1. MoNi2Rh in I-4m2: r²SCAN interband ε2 averaged over 800–2500 nm 46
2. W3Mo13 in Amm2: r²SCAN interband ε2 averaged over 800–2500 nm 19
3. VMn2Co5 in I4/mmm: r²SCAN interband ε2 averaged over 800–2500 nm 36
4. CaScBi in I4/mmm: r2SCAN+rVV10 interband ε2 averaged over 800–2500 nm 7.9
5. Pa2ZnSi3 in P-6m2: r²SCAN interband ε2 averaged over 800–2500 nm 40
6. BaAlSi in Pnma: r²SCAN interband ε2 averaged over 800–2500 nm 20
7. Pd4AgAu in Cmmm: r²SCAN interband ε2 averaged over 800–2500 nm 41
8. Sc2MnCo2 in Immm: r²SCAN interband ε2 averaged over 800–2500 nm 32
9. LaZr2Rh2 in I4/mmm: r²SCAN interband ε2 averaged over 800–2500 nm 29
10. Ba2MgZn4Sn3 in P-4m2: r²SCAN interband ε2 averaged over 800–2500 nm 21
11. BaAgAu10 in Pmmm: r²SCAN interband ε2 averaged over 800–2500 nm 32
12. Ba3Pt3Zn in Cmcm: r²SCAN interband ε2 averaged over 800–2500 nm 27